Simulation summary

UNCl (uranium nitride chloride) (P4/nmm); r²SCAN; G-modulus: 47 GPa; Young's modulus: 120 GPa
Gd2Au3Bi3 (Imm2); r²SCAN; G-modulus: 25 GPa; Young's modulus: 67 GPa